Ge4 Se1 Te3 (R3m); r2SCAN+rVV10; formation energy -0.1 eV/atom
Ge2 Ir3 Ni3 Si1 (P-62m); MACE-MPA-0 (machine-learned potential); formation energy -0.3 eV/atom